Computed values

ZrCuSiP in #129 by PBEsol => formation energy from the elements -0.8 eV atom⁻¹
Ti4GaC3 in #194 by r²SCAN => formation energy from the elements -0.9 eV atom⁻¹